Calculated properties

- BiGeNbSe6 (space group P1): r²SCAN+rVV10 net moment 0.00 μB per formula unit
- W3VS8 (tungsten vanadium sulfide) (space group P-6m2, hexagonal): DFT (LDA) total spin moment 0.00 μB/formula unit
- intermetallic Mg3NiRh2 (space group Cmmm, orthorhombic): DFT-r2SCAN magnetic moment per formula unit 0.00 μB
- Ni2FeOsO6 (space group R3): r²SCAN+U magnetic moment 2.0 μB/formula unit
- Gd3RbK2S6 (gadolinium rubidium potassium sulfide) (space group C2/m, monoclinic): PBEsol+U (remark: another spin order may be lower) net magnetic moment per formula unit 21.0 μB
- cubic FeBaO3: r²SCAN+SOC total magnetic moment 4.00 μB per formula unit
- SmNi2P2 (samarium nickel phosphide) (space group Fmmm, orthorhombic): DFT-HSE06 magnetic moment 0.00 μB per formula unit
- Zn2SnO4 (zinc orthostannate) (space group Pbam, orthorhombic): r²SCAN+rVV10 total magnetic moment per formula unit 0.00 μB
- MgCo2Mn2O8 (magnesium cobalt manganese oxide) (space group Imm2, orthorhombic): DFT-r2SCAN (remark: the magnetic order is undecided) total spin moment 6.00 μB per formula unit
- intermetallic NbCo2Pt (space group P4/mmm, tetragonal): DFT-r2SCAN total magnetic moment 0.94 μB per formula unit
- AlTaBr8 (aluminum tantalum bromide) (space group Cmcm, orthorhombic): r²SCAN+rVV10 total spin moment 0.00 μB/formula unit
- Sr2MnScSe5 (space group Cmc21): r²SCAN+rVV10 total magnetic moment 4.00 μB/formula unit